First-principles data

r2SCAN+rVV10 gives C₈H₁₄CdCl₂N₆O₂ (P1̄, #2) a mean Bader charge (Cd) of 1.20 e, a mean Bader charge (C) of 0.97 e, a mean Bader charge (O) of -1.27 e, a mean Bader charge (N) of -1.31 e, a mean Bader charge (H) of 0.20 e and a mean Bader charge (Cl) of -0.69 e.
DFT (PBEsol) gives NaCo2Se2 (I4/mmm) a volume of 17 Å³ per atom.
r2SCAN+rVV10 predicts that the CaMg₂As₂ (101̄1) surface (P3̄m1, #164) has a surface energy of 0.7 J/m².
r2SCAN meta-GGA predicts that Na3VOS3 (Pnma) has a static dielectric constant of 8.
r2SCAN meta-GGA predicts that Mo₄Rh₅Zn (P4/mmm, #123) has a field gradient Vzz (Zn) of 0.01 ×10²¹ V/m².
r2SCAN+SOC gives holes in HgCdSeS (R3m) (remark: The undoped crystal's own electrons and holes change the coefficient by 10 μV/K or more up to 10¹⁸ per cm³ at 300 K, up to 10¹⁹ at 600 K and up to 10²⁰ at 900 K, and the second set's often at heavier doping and lower temperature too. Those values, of which some even have their sign reversed, hang on the gap, and on giving electrons and holes the same relaxation time. r2SCAN usually makes a gap too narrow. HSE06 gives these bands a gap of 0.58 eV) a highest power factor over relaxation time (300 K) of 6.9 ×10¹⁰ W/(m K² s), a highest power factor over relaxation time (600 K) of 21 ×10¹⁰ W/(m K² s) and a highest power factor over relaxation time (900 K) of 40 ×10¹⁰ W/(m K² s).
r2SCAN+rVV10 predicts that Ba3GaS4Br (Pnma) has a bulk over shear modulus of 2.00, a longitudinal sound speed of 4.06 km/s, a transverse sound speed of 2.22 km/s, a mean sound speed of 2.48 km/s, a Debye temperature of 243 K and a minimum lattice thermal conductivity of 0.51 W/(m K).
HSE06 hybrid DFT gives the ScPbIO₆ (112̄0) surface (P312, #149) (film 8.1 angstroms in thickness) a theoretical smallest direct gap of 3.365 eV.